DFT results

Cl2 Cu1 O2 Pb2 [I4/mmm, tetragonal] | r2SCAN+U+rVV10 | unit-cell volume (14 atoms) 250.9 Å³
Fe2 Ga3 Mn4 [C2/m, monoclinic] | r2SCAN | unit-cell volume (Z = 4) 472.7 Å³
ZrGe2CuN [P4/mmm] | PBEsol | unit-cell volume (5 atoms) 76.31 Å³
Ba3Si2As4 [C2/c] | r2SCAN+rVV10 | unit-cell volume (36 atoms) 1088 Å³ | volume per atom 30.21 Å³
Hf11 Mo1 [Immm, orthorhombic] | HSE12s | unit-cell volume (24 atoms) 534.5 Å³
N4 Ta2 Zn1 [Fd-3m, cubic] | HSE06 | unit-cell volume (Z = 8) 665.4 Å³
C4 Ti3 W1 [Amm2, orthorhombic] | HSE06 | unit-cell volume (16 atoms) 205.5 Å³ | volume per atom 12.85 Å³
Br1 Eu1 O3 Ti1 [C2/m, monoclinic] | r2SCAN | unit-cell volume (24 atoms) 391.0 Å³
Ba1 Cr1 H6 Ru1 [Cc, monoclinic] | r2SCAN | unit-cell volume (Z = 4) 410.8 Å³
O3 Tc1 [Pm-3m, cubic] | HSE06 | unit-cell volume (Z = 1) 50.80 Å³
Cu1 Ta2 W5 [Pm, monoclinic] | MACE-MPA-0 (machine-learned potential) | unit-cell volume 128.4 Å³ | number of atoms in the cell 8 | volume per atom 16.05 Å³
Nb2 Pd1 Pt1 Si2 [Pmn2₁, orthorhombic] | PET-OMat-S (machine-learned potential) | unit-cell volume 184.0 Å³ | number of formula units Z 2
A7 Sb | r2SCAN | unit-cell volume (hexagonal axes, 6 atoms) 188.9 Å³
chalcopyrite CuGaSe₂ [I-42d, tetragonal] | PBE | unit-cell volume 363.2 Å³ | number of atoms in the cell 16
gamma-P₃N₅ | r2SCAN | unit-cell volume 148.9 Å³ | number of formula units Z 2
As2 Fe2 H2 O10 Pb1 [Cc, monoclinic] | r2SCAN+U | unit-cell volume 1572 Å³ | number of formula units Z 8
AlVO4 [Cmcm] | PET-MAD-S 1.6 (machine-learned potential) | unit-cell volume 259.0 Å³ | number of atoms in the cell 24 | volume per atom 10.79 Å³
Ni1 Si2 Ti1 [Pmmn, orthorhombic] | LDA | unit-cell volume (8 atoms) 101.3 Å³
Ag1 Al3 O5 [C2/m, monoclinic] | r2SCAN | unit-cell volume (Z = 12) 1138 Å³
Cl1 I1 Pt1 Rh1 Se2 [P-1, triclinic] | rev-vdW-DF2 | unit-cell volume (Z = 2) 296.6 Å³ | volume per atom 24.72 Å³
In1 P1 S1 Te2 [Imm2, orthorhombic] | MACE-MPA-0 (machine-learned potential) | unit-cell volume 562.6 Å³ | number of formula units Z 4
B1 C1 Ta1 W1 [P-6m2, hexagonal] | PET-OMAD-S (machine-learned potential) | unit-cell volume 51.97 Å³ | number of atoms in the cell 4
zincblende MgTe | PBEsol | unit-cell volume (Z = 4) 266.9 Å³
Ga2 La1 O6 Y1 [P4/mmm, tetragonal] | SevenNet-l3i5 (machine-learned potential) | unit-cell volume (10 atoms) 116.4 Å³
Pt4 Si1 [Cmmm, orthorhombic] | r2SCAN | unit-cell volume 154.4 Å³ | number of formula units Z 2
L12 Pt₃Ti | BEEF-vdW | unit-cell volume 62.28 Å³ | number of formula units Z 1 | volume per atom 15.57 Å³
Al1 Nb1 Pt2 [P4/mmm, tetragonal] | HSE06 | unit-cell volume (4 atoms) 60.26 Å³ | volume per atom 15.06 Å³
Na2PdF4 [I4/mmm] | r2SCAN+rVV10 | unit-cell volume 183.1 Å³ | number of formula units Z 2
As1 Cd1 La1 O1 [P4/nmm, tetragonal] | r2SCAN | unit-cell volume (Z = 2) 166.4 Å³
C5 Ta3 Ti2 [C2/m, monoclinic] | PET-MAD-S 1.6 (machine-learned potential) | unit-cell volume (20 atoms) 215.0 Å³ | volume per atom 10.75 Å³
Ni3 Se8 [R-3, rhombohedral] | r2SCAN | unit-cell volume (hexagonal axes) 638.6 Å³ | number of formula units Z 3
ordered Si₀.₅Ge₀.₅ [P6₃/mmc, hexagonal] | PBE | unit-cell volume (4 atoms) 73.37 Å³